DFT (r2SCAN) gives GaTi₃N (space group Pm-3m) a conventional cell volume (5 atoms) of 68.50 Å³ and a volume per atom of 13.70 Å³.

DFT (r2SCAN) gives Ba3Ca3Bi2SbH3 (space group R32) a conventional cell volume (hexagonal axes) of 1052 Å³ and a number of formula units Z of 3.